ScNi4Au [F-43m] by r2SCAN => cell volume (Z = 4) 309.1 Å³